Calculated properties

CsBr₃ (cesium tribromide) [I4/mcm] / r2SCAN+rVV10 / magnetic moment: 0.00 μB/formula unit
TiPbLiH₆ [F-43m] / WC / magnetic moment: 0.46 μB/formula unit
Ti₄Ge₄BiSb₃ [P4/nmm] / r2SCAN / magnetic moment: 0.00 μB/formula unit
Ba6FeCoC8 [P-1] / r2SCAN (remark: another spin order may be lower) / magnetic moment: 1.66 μB/formula unit
VTiO₄ [C2/m] / r2SCAN (remark: the magnetic order is undecided) / magnetic moment: 1.00 μB/formula unit
KGdSiSe4 [P21] / r2SCAN+rVV10 / magnetic moment: 0.00 μB/formula unit
VScBC [Pmmn] / PBE / magnetic moment: 0.00 μB/formula unit
Os4Be2Si3 [Cmmm] / r2SCAN / magnetic moment: 0.00 μB/formula unit
EuZnSbF [P4/nmm] / PBEsol+SOC (remark: other calculations of this phase find no net moment) / magnetic moment: 6.90 μB/formula unit
Co₅Fe₃ [Amm2] / PBEsol / magnetic moment: 15.14 μB/formula unit
GeSi₂O₆ [C2] / r2SCAN0 / magnetic moment: 0.00 μB/formula unit
Y₃Ge₄ [Cmcm] / r2SCAN / magnetic moment: 0.00 μB/formula unit